Simulation summary

We ran r²SCAN+rVV10 on monoclinic C13H15ClN2O6 in P21 and found that its volume is 9 Å^3/atom.
When rhombohedral RhCu6 in R-3m is calculated with r²SCAN, the ρ × λ (worst axis) is 19.0 ×10⁻¹⁶ Ω m².
We ran r²SCAN+U on cubic Mg3NiO4 in Pm-3m and found that its shear modulus G is 129 GPa, its E is 310 GPa, its Poisson coefficient is 0.20, its calculated density is 4.38 g/cm^3, its bulk modulus B is 175 GPa and its universal anisotropy factor AU is 0.04.
We ran HSE on In5GaP5Sb in Pmm2 (remark: doubtful: it includes the strain energy of another functional's geometry) and found that its heat of formation is -0.3 eV per atom.
When BaNi2Si in Pmmn is calculated with r²SCAN, the shear modulus G is 24.4 GPa, the E is 65.6 GPa, the Poisson coefficient is 0.34, the calculated density is 5.94 g/cm^3, the bulk modulus B is 68.0 GPa and the universal anisotropy factor AU is 3.9.
When orthorhombic SrCaZnSb2 in Cmc21 (at 300 K) is calculated with r²SCAN+rVV10, the upper cut-off frequency enclosing 50% of the integrated spectral thermal conductivity κ(ω) is 46 1/cm and the upper cut-off frequency enclosing 90% of the integrated spectral thermal conductivity κ(ω) is 129 1/cm.
When tetragonal HfZr2InN in P4/mmm is calculated with r²SCAN, the Drude plasma energy ħΩ_p is 1.95 eV, the vF,rms is 2.01 ×10⁵ m/s, the electrical resistivity times electron MFP is 28.2 ×10⁻¹⁶ Ω m², the smallest intraband plasma frequency is 1.58 eV, the maximum plasma frequency is 2.11 eV and the ρλ along the most favorable axis is 25.1 ×10⁻¹⁶ Ω m².
We ran r²SCAN+D3(BJ) on triclinic C14N2H6SeS in P1 (at 6 GPa) and found that its volume is 9 Å^3/atom.